crystal	space group	theory	largest atomic magnetic moment [μB]	magnetisation μ0M [T]	energy change from FM to the most stable non-FM ordering [meV per magnetic atom]
Ag1 La1 O4 Ru1	No. 26	DFT-r2SCAN	0.87	0.00	-137